Calculated properties

compound, symmetry, theory, result
SrICl, P2₁/m, r2SCAN+rVV10, me* (17° from [001]) 0.83 mₑ; electron effective mass me* along the b direction 0.88 mₑ; electron mass in a direction 17° away from the perpendicular to the b–c plane 1.6 mₑ
La₂NiP₂, P6₃/mmc, r²SCAN, shear elastic modulus 47.8 GPa; E 123 GPa; lateral contraction ratio ν 0.29; ρ_calc 5.89 g/cm3; bulk modulus −V(∂P/∂V) 96.1 GPa; universal anisotropy index A^U 0.17